Simulation summary

full-Heusler Mn2TiSi | r²SCAN | absorption cross section per unit volume of a small sphere in water from 400 to 700 nm 8.0 μm²/μm³ | absorption cross section per unit volume of a small sphere in water from 700 to 1350 nm 3.4 μm²/μm³
CaSc7Ta2C6Cl6 [C2/m] | r²SCAN | net magnetization 0.0 μ_B/atom
Ni2Pd5Al [Pbam] | r²SCAN | mean Bader atomic volume of nickel 11.1 Å^3 | mean Bader atomic volume of palladium 16.5 Å^3 | mean Bader atomic volume of aluminum 5.6 Å^3
C22H24S2 [P-1] | r2SCAN+rVV10 | nearest-neighbour C–H distance 1.08 Å | minimum C–C interatomic distance 1.38 Å | nearest-neighbour C–S distance 1.73 Å
SrNi2GeN [Cmcm] | r²SCAN | mean net atomic charge of Sr from Bader analysis 1.41 e | mean net atomic charge of Ni from Bader analysis 0.09 e | mean net atomic charge of Ge from Bader analysis -0.26 e | mean net atomic charge of N from Bader analysis -1.32 e
CdZnSe2 [Pmn2_1] | r2SCAN+rVV10 shifted to the HSE06 gap | refractive index extrapolated to infinite wavelength 2.47 | ε∞ 6.12 | optical constant n at 589 nm 2.75 | birefringence in the long-wavelength limit 0.028 | double refraction for 589 nm light 0.076 | energy at which direct absorption first reaches 1 per micrometre 1.99 eV
Th2Ga [I4/mcm] | r²SCAN | resistivity–mean free path product along the worst axis 16.4 ×10⁻¹⁶ Ω m²
MgTaTeO6 [P-31c] | r²SCAN | mean Bader atomic volume of magnesium 5.3 Å^3 | mean Bader atomic volume of tantalum 9.2 Å^3 | mean Bader atomic volume of tellurium 10.9 Å^3 | mean Bader atomic volume of oxygen 13.8 Å^3
GaTaSe2 [P-6m2] | r²SCAN | average volume per atom 23 A^3/atom
Co3PtTe8 [C2/m] | r2SCAN+rVV10 | net magnetization 0.0 μ_B/atom
Zr3VCo8 [R3m] | r²SCAN | EFG tensor eigenvalue Vzz for V 0.06 ×10²¹ V/m² | vanadium electric field gradient (EFG) asymmetry parameter 0.00 | abs(CQ) for V 0.074 MHz | highest V NQR frequency 0.016 MHz
Ru2PtNi [Cmmm], +2.4% biaxial strain in the (100) plane | HSE06 | near-Fermi-level density of states (DOS, window half-width ≈ 0.2 eV) 0.956 states/eV per atom | ⟨vF⟩ 5.047 10⁵ m/s | ΔE vs. the undeformed cell 21.26 meV atom⁻¹ | average in-plane stress (tensile positive) 9.872 GPa
CePtGe [Pmmn] | r²SCAN | electronic DOS at the Fermi energy 0.78 per eV per atom
Bi2CuO4 [I4cm] | r2SCAN with spin–orbit coupling | μ_orb of Cu (spins ∥ c) 0.077 Bohr magnetons | μ_orb of O (spins ∥ c) -0.004 Bohr magnetons | orbital contribution to the Cu magnetic moment with spins oriented along the a axis 0.023 Bohr magnetons | orbital contribution to the O magnetic moment with spins oriented along the a axis -0.001 Bohr magnetons
RbCeSn2Br8 [P-1] | r2SCAN+U | ΔE_hull 54 meV atom⁻¹ | D_calc 3.91 g/cm^3
Rb4LaCe3Te8 [R-3m] | r2SCAN+rVV10 | magnetization 0.018 T
LaB2C [R-3m] | r²SCAN | calculated band gap 0.0 eV
Mg4IrPtAl2 [P-6m2], at 2 GPa | LDA | near-Fermi-level density of states (DOS, window half-width ≈ 0.2 eV) 0.439 states/eV per atom
thortveitite-type Sc2Si2O7, point defect Zr_Sc, in the growth that favours it most | r2SCAN with HSE06 band edges (remark: further charges may be stable) | defect formation energy ΔHD,q (q = +1, EF = EV) -3.85 eV | defect formation energy ΔHD,q (q = 0, EF = EV) 1.46 eV
CuAuHgSiSe4 [I-4] | LDA | formation energy per atom -0.2 eV per atom
Pd3Ge [Cmcm] | r²SCAN | EFG tensor eigenvalue Vzz for Ge 6.87 ×10²¹ V/m² | germanium electric field gradient (EFG) asymmetry parameter 0.06 | abs(CQ) for Ge 32.5 MHz | highest Ge NQR frequency 5.42 MHz
Ca2RuPdN [P4/mmm] | r²SCAN | abs(CQ) for Ru 211 MHz | highest Ru NQR frequency 63.4 MHz | EFG tensor eigenvalue Vzz for N -4.69 ×10²¹ V/m² | nitrogen electric field gradient (EFG) asymmetry parameter 0.00 | abs(CQ) for N 2.32 MHz | highest N NQR frequency 1.74 MHz
Mg6Pt5Zn [P2/m] | r²SCAN | bulk modulus B 115 GPa
LaPtAgSn2 [P4/nmm] | r²SCAN | plasma frequency ωp 4.68 eV | RMS Fermi velocity 7.68 ×10⁵ m/s | ρλ 17.7 ×10⁻¹⁶ Ω m² | ωp,min 3.58 eV | largest principal value of ωp 5.14 eV | ρ × λ (best axis) 14.7 ×10⁻¹⁶ Ω m²
Si5GeSn4 [I-4m2], at 8 GPa | HSE06 | lowest optical-branch frequency at the BZ center (negative for an imaginary mode) 53.58 cm⁻¹
V3Mn3Si2 [R32], (01-12)-oriented surface | r²SCAN | E_surf 2.4 J/m2
Cu8Zn3Si [P1] | r²SCAN | formation energy per atom -0.1 eV per atom
Sn4Se3Te [R-3m] | r²SCAN | formation energy per atom -0.4 eV per atom
PtSi3As2 [P1], P on As's site, site 1a at 0.94 0.56 0.59, in the growth that favours it most | r2SCAN with HSE06 band edges | ΔHf (EF = E_VBM + Eg/2) -0.02 eV
FeRuRhSn [F-43m] | r²SCAN | absolute local spin moment on Fe including SOC 3.40 Bohr magnetons | absolute local spin moment on Ru including SOC 0.85 Bohr magnetons | absolute local spin moment on Rh including SOC 0.52 Bohr magnetons | net spin magnetisation including spin-orbit coupling 4.68 μB per formula unit
Ca2Mg2GeSi [P4mm], Li on Mg's site | r2SCAN with HSE06 band edges | acceptor level (0/-) above Ev 0.01 eV | acceptor level (0/-) below Ec 0.48 eV
BaPd2CdSn [P4/nmm] | r²SCAN | average volume per atom 25 A^3/atom